{"formula": "cobalt trifluoride", "sg": "C2/c, monoclinic", "case": "(31-1) face, outermost layer 2 F, subsurface F, from the bulk band edges", "xc": "r²SCAN+U", "surface electron affinity [eV]": 8.08}